Computed values

Q: What does PBEsol give for MgCuAl (space group Imma) (at 10 GPa)?
A: The lowest zone-center optical phonon frequency (negative if imaginary) is 109.7 cm-1.

Q: What does MACE-MPA-0 (machine-learned potential) give for Cd2Ga2O5 (space group R3m, no. 160) (with the lattice vectors of Cd2In2O5)?
A: The lowest zone-center optical phonon frequency (negative if imaginary) is -170.6 cm-1.

Task: estimate the HSE06 result for Y2SeS (space group R3m).
Answer: lowest zone-center optical phonon frequency (negative if imaginary) 139.7 cm-1

Q: What does PET-OMat-S (machine-learned potential) give for GaAl3BAs5 (space group R3m, no. 160)?
A: The lowest zone-center optical phonon frequency (negative if imaginary) is 48.63 cm-1.

Q: What does LDA give for CuSnBi (space group F-43m, no. 216)?
A: The lowest zone-center optical phonon frequency (negative if imaginary) is 86.08 cm-1.

Task: estimate the MACE-MPA-0 (machine-learned potential) result for Ta3Rh5 (space group Cmmm, no. 65) ((001) biaxial strain, ε = +1.6%).
Answer: lowest zone-center optical phonon frequency (negative if imaginary) 83.49 cm-1

Q: What does PBEsol give for K3O4F (space group I4/mmm, no. 139)?
A: The lowest zone-center optical phonon frequency (negative if imaginary) is 45.47 cm-1.

Q: What does PET-OMAD-S (machine-learned potential) give for ScZrN2 (space group P4/mmm, no. 123) (under uniaxial strain of -0.5% in the [110] direction)?
A: The lowest zone-center optical phonon frequency (negative if imaginary) is 246.9 cm-1.

Q: What does r²SCAN+D3(BJ) give for CsLiZnTe2 (space group I-4m2, no. 119)?
A: The lowest zone-center optical phonon frequency (negative if imaginary) is 57.89 cm-1, the average high-frequency dielectric constant is 5.503, the n_avg (long-wavelength limit, mean over directions) is 2.346 and the Δn (n_e − n_o) is -0.183.

Q: What does EAM (force field) give for Ni4Ag (space group R-3m, no. 166)?
A: The lowest zone-center optical phonon frequency (negative if imaginary) is 48.62 cm-1.

Q: What does r2SCAN give for SrMgZn2Ge2 (space group P-3m1) (-1.6% biaxial strain in the (0001) plane)?
A: The lowest zone-center optical phonon frequency (negative if imaginary) is 54.83 cm-1.

Task: estimate the PET-OMat-S (machine-learned potential) result for Sn8GeSi7 (space group P-4, no. 81).
Answer: lowest zone-center optical phonon frequency (negative if imaginary) 43.71 cm-1